First-principles data

1. pyrochlore Sc2Si2O7 (Fd-3m), -3% biaxial strain in the (111) plane: r2SCAN meta-GGA mean electronic relative permittivity 4.082, long-wavelength refractive index (mean over directions) 2.020, birefringence (extraordinary less ordinary index) 0.005 [experiment: unstrained Sc2Si2O7 (C2/m): refractive index = 1.754 (at 589 nm, least principal value)]
2. LiAgAt2 (P3m1, no. 156): DFT (PBEsol) (remark: doubtful) mean electronic relative permittivity 5.213, long-wavelength refractive index (mean over directions) 2.283